First-principles data

[PET-OMat-S (machine-learned potential)] magnesium mercury zinc sulfide (MgHg2ZnS4) (space group I-42m, tetragonal): unit cell volume = 386.0 Å³, number of formula units Z = 2, volume per atom = 24.13 Å³
[PBE] Cd1 N2 Si1 (space group R3m, rhombohedral): unit cell volume (hexagonal axes, Z = 3) = 150.6 Å³
[r2SCAN] Hf-Cu-Ni compound HfCu2Ni (space group Pmn21, orthorhombic): cell volume (Z = 2) = 107.5 Å³
[r2SCAN] zinc nickel oxide (Zn2NiO4) (space group Cmmm, orthorhombic): cell volume V (14 atoms) = 145.7 Å³
[r2SCAN] thallium lead antimonide (Tl2PbSb) (space group P4/nmm, tetragonal): volume of the unit cell = 248.3 Å³, number of atoms in the cell = 8
[LAK] C1 Ge2 Sn1 Ta2 (space group I-4m2, tetragonal): volume of the conventional unit cell = 269.4 Å³, number of formula units Z = 2
[r2SCAN] Ge3 Si1 Ti2 (space group Amm2, orthorhombic): cell volume = 187.2 Å³, number of formula units Z = 2
[RPBE] LiSrAlF6 (space group P-31c): volume of the conventional unit cell = 251.3 Å³, number of atoms in the cell = 18
[PBEsol] tantalum niobium nitride (TaNbN2) (space group P-6, hexagonal): conventional cell volume = 134.6 Å³, number of formula units Z = 3, volume per atom = 11.22 Å³
[PET-MAD-S 1.6+D3(BJ) (machine-learned potential)] Bi1 Sb3 Se1 Te5 (space group Cm, monoclinic): volume of the unit cell = 648.1 Å³, number of formula units Z = 2
[r2SCAN] LaRh4Sn12 (space group Im-3): unit cell volume = 827.9 Å³, number of formula units Z = 2
[MACE-MPA-0 (machine-learned potential)] Zr-Fe-Au compound Zr3Fe2Au (space group P4/mmm, tetragonal): unit cell volume = 104.8 Å³, number of atoms in the cell = 6
[LDA] Al5N2P2As (space group Imm2): cell volume V = 312.9 Å³, number of formula units Z = 2
[PBEsol] lithium tin iodide (LiSn2I5) (space group C2, monoclinic): unit-cell volume = 606.4 Å³, number of atoms in the cell = 16
[WC] Ni-Al compound Ni3Al (space group Fm-3m, cubic): volume of the conventional unit cell = 176.8 Å³, number of formula units Z = 4, volume per atom = 11.05 Å³
[MACE-MPA-0 (machine-learned potential)] lanthanum scandium aluminum oxide (La2ScAlO6) (space group P-6m2, hexagonal): unit-cell volume = 145.4 Å³, number of atoms in the cell = 10